Computed values

According to r²SCAN, Sr₂Pt₄AgIn₃ in P4̄m2 has a formation energy of -0.7 eV/atom.
According to r²SCAN, Dy₂Ni₂Pb in P4/mbm has a phonon-limited resistivity at 300 K of 27 μΩ cm.
According to r²SCAN, FeRhPt2 in Cmmm has a states at the Fermi level of 0.83 per eV per atom.
According to r2SCAN+rVV10, RbKTi4W10Bi2 in P4/nmm has a density of 11.30 g/cm³ and a states at Fermi level of 0.41 per eV per atom.
At the r2SCAN+U level, CrMoF6 in R-3 (at 600 K) shows a median free path (heat carriers) of 15 nm, a median speed (heat carriers) of 3.5 km/s and a median lifetime (heat carriers) of 4.2 ps.
At the r2SCAN and r2SCAN+rVV10 level, zinc-blende magnesium selenide in F4̄3m shows a static dielectric constant of 7.
According to HSE06+SOC, As₂Te₅ in C2/m has a undoped conductivity over relaxation time (300 K) of 5.0 ×10¹⁸ per Ω m s, a undoped conductivity over relaxation time (600 K) of 7.3 ×10¹⁸ per Ω m s and a undoped conductivity over relaxation time (900 K) of 11 ×10¹⁸ per Ω m s.
At the r²SCAN level, Ti₃Zn₂Al in P4/mmm shows a field gradient Vzz (Zn) of -5.02 ×10²¹ V/m², a field gradient's asymmetry (Zn) of 0.09, a quadrupole coupling size (Zn) of 14.8 MHz, a highest NQR line (Zn) of 4.44 MHz, a field gradient Vzz (Al) of -2.52 ×10²¹ V/m² and a field gradient's asymmetry (Al) of 0.05.
According to r²SCAN, RhPt₂Ag in P4/mmm has a resistivity times mean free path along worst axis of 11.8 ×10⁻¹⁶ Ω m² and a spin polarisation of current of 9 %.
According to GGA-PBEsol, RaSrSTe in R3m has an elastic Debye temperature of 199.2 K.
At the r²SCAN level, Mg₅B₃O₉F in Cm shows a mean distance from the Mg site to its 6 nearest neighbours of 2.129 Å.
According to HSE06, Ag₂CuBrCl₃ in R3̄m has a calculated band gap of 0.4 eV.
At the r²SCAN level, Sr₂CaAl₂P₄ in C2/m (for T = 600 K) shows a median speed (heat carriers along the best direction) of 2.0 km/s and a median lifetime (heat carriers along the best direction) of 2.5 ps.
According to r2SCAN+rVV10, the (1̄11) surface of C₁₃H₁₀CdFNO₅ in P1̄ (outermost layer O (out of C₂O₂), subsurface CHO (out of C₂H₅O₂F), CH₄OF (out of C₂H₅O₂F), C₂O (out of C₂O₂) and 2 C) has an outer atoms move out from slab middle (O) of 0.02 Å.
At the r²SCAN level, CsRb₂SiF₇ in P4/mbm shows a highest phonon frequency of 786 cm-1, a highest longitudinal phonon frequency at gamma of 781 cm-1, a mean phonon frequency of 270 cm-1, a Debye temperature of the mean phonon frequency of 517 K, a widest phonon gap of 151 cm-1 and a zero point energy of 50.2 meV/atom.
According to r2SCAN with HSE06 band edges, Ni on the Sr site (Ni_Sr) in SrSeO₃ (strontium selenite) in P2₁/m (Δμ at the growth limit of lowest defect ΔHf) has a formation energy with Fermi level at valence band top (charge 0) of 1.57 eV, a formation energy with Fermi level at valence band top (charge -1) of 5.33 eV and a formation energy with Fermi level at valence band top (charge -2) of 9.35 eV.
According to HSE06, a Sb interstitial (Sbᵢ) in lapieite (CuNiSbS₃) (remark: further charges may be stable) has a transition level above valence band (+1/0) of 0.58 eV and a transition level below conduction band (+1/0) of 0.84 eV.
According to r2SCAN+rVV10, C₁₄H₁₃NOS in P2₁ has a mean Bader basin volume (C) of 10.3 Å³, a mean Bader basin volume (H) of 6.2 Å³, a mean Bader basin volume (O) of 15.7 Å³, a mean Bader basin volume (N) of 15.7 Å³ and a mean Bader basin volume (S) of 24.8 Å³.
At the r2SCAN shifted to the HSE06 gap level, Ba(SeH)F in Amm2 shows a refractive index at 589 nm (along a) of 1.90, a refractive index at 589 nm (along b) of 1.93 and a refractive index at 589 nm (along c) of 1.91.
According to r²SCAN, NiPt₉Zn₂ in P4/mmm has a calculated band gap with spin-orbit coupling of 0.00 eV.
According to r2SCAN shifted to the HSE06 gap, Pu2P3N7 in P21212 has a refractive index at long wavelengths of 2.29, an electronic permittivity of 5.24, a refractive index at 589 nm of 2.40, a birefringence at long wavelengths of 0.091, a birefringence at 589 nm of 0.139 and a Abbe number of 10.
At the HSE06 level, alpha-BaZr(PO₄)₂ shows a calculated least direct gap of 6.22 eV.
According to r²SCAN, YCuS₂ in P2₁2₁2₁ has a mean Bader charge (Y) of 2.00 e, a mean Bader charge (Cu) of 0.50 e and a mean Bader charge (S) of -1.25 e.
According to r2SCAN+SOC, Ta₆CrAl in Pm3̄ has an orbital moments (spins along a, Ta) of -0.021 μB, an orbital moments (spins along a, Cr) of -0.109 μB and an orbital moments (spins along a, Al) of 0.003 μB.
At the rVV10 level, Cl on the S site (Cl_S) (site 3 of 3) in Ti₂Pt₂S₃Se₅ in Pm (16.7% Cl-doped) shows a density of states within about 0.4 eV of the Fermi level of 0.447 states/eV per atom.
At the r2SCAN+U+rVV10 level, Tl₂Ni(H₂P₂O₇)₂·2H₂O in P1̄ (for T = 300 K) shows a lattice thermal conductivity within one 100 nm grain (a) of 1.0 W/(m K), a lattice thermal conductivity within one 100 nm grain (b) of 0.82 W/(m K) and a lattice thermal conductivity within one 100 nm grain (c) of 0.99 W/(m K).
At the HSE06 level, Mg₃Al₂SiO₈ in Cm shows a calculated smallest direct gap of 5.440 eV.
At the r²SCAN level, AgCd2GaSe4 in I-42m (remark: signs depend on the cell's orientation) shows a second-harmonic coefficient (d14) of -34.2 pm/V.
According to r²SCAN, Cu2ScO4 in C2/c (at 300 K) has a lattice thermal conductivity (a) of 15 W/(m K), a lattice thermal conductivity (b) of 11 W/(m K) and a lattice thermal conductivity (c) of 15 W/(m K).
According to r²SCAN, Y₂TaRu₅B₂ in P4/mbm has a unscreened plasma energy of free electrons of 3.76 eV, a least unscreened plasma energy over polarisations of 3.12 eV, a lowest plasmon of 13.45 eV, a sunlight absorbed by an opaque piece of 46 %, a daylight through a 10 nm film of 22 % and a width of hyperbolic range of 0.00 eV.
At the GGA-PBEsol level, MgAlY₆C₂ in P4/mmm (superlattice period 1 + 1) shows a volume of 23 Å³/atom.
According to r²SCAN, SrSnO₃ (strontium stannate) in C2/m has an electrons per atom (filled shells, Sn 5s) of 0.7, a band centre from the valence band top (filled shells, Sn 5s) of -5.95 eV, an electrons per atom (filled shells, Sn 5p) of 0.9, a band centre from the valence band top (filled shells, Sn 5p) of -3.20 eV, an electrons per atom (filled shells, O 2p) of 5.1 and a band centre from the valence band top (filled shells, O 2p) of -1.56 eV.